Simulation summary

formula & space group & functional & ΔE relative to Pnma [meV per atom] \\
\hline
TaPtSi & F-43m & PET-OMat-S (machine-learned potential) & 386.6 \\